First-principles data

When Ba5Mn5O14 (Ama2) is calculated with r2SCAN+U shifted to the HSE06 gap, the onset of direct absorption at 1 per μm is 2.99 eV, the calculated onset above band gap is 0.10 eV, the onset of direct absorption at 10 per μm is 3.36 eV, the direct absorption at 589 nm is 0.00 per μm and the efficiency of an ideal solar cell 0.5 μm thick by direct absorption is 4.4 %.